Simulation summary

non-crystalline Si7.5Zr6.1Zn2Te18.4O66 by r2SCAN+rVV10 (remark: a learned potential made the glass) => harmonic heat capacity at 500 K 0.507 kJ/(kg K), harmonic heat capacity at 600 K 0.526 kJ/(kg K)